DFT results

1. Ac2MgS4 (Ama2): DFT-r2SCAN unit-cell volume (Z = 4) 753.8 Å³
2. Ca2LaGeP (#99): WC unit-cell volume 157.9 Å³, number of atoms in the cell 5, volume per atom 31.58 Å³
3. CSe2 (#20): r2SCAN-L unit-cell volume (Z = 8) 507.3 Å³
4. X1-Lu2SiO5: DFT-PBE unit-cell volume 396.6 Å³, number of formula units Z 4, volume per atom 12.39 Å³
5. KCs4CuO2Se (#123): MACE-MPA-0 (machine-learned potential) unit-cell volume (Z = 1) 316.8 Å³
6. K2Sc4O7 (#162): DFT-PBE unit-cell volume (13 atoms) 189.0 Å³
7. Cs3OI (#194): DFT-PBE unit-cell volume 440.4 Å³, number of atoms in the cell 10
8. HfNbC2 (#187): MACE-MPA-0 (machine-learned potential) unit-cell volume (Z = 2) 97.95 Å³
9. LuAlTa2O8 (P2/m): DFT-r2SCAN unit-cell volume (12 atoms) 138.4 Å³
10. SrSnF6 (#166): DFT-PBEsol unit-cell volume (hexagonal axes) 328.9 Å³, number of formula units Z 3, volume per atom 13.70 Å³
11. ScHfCo4 (#216): PET-OMat-S (machine-learned potential) unit-cell volume (24 atoms) 321.2 Å³
12. Ba2Sr4N3H3 (#12): HSE03 unit-cell volume 497.1 Å³, number of formula units Z 2, volume per atom 20.71 Å³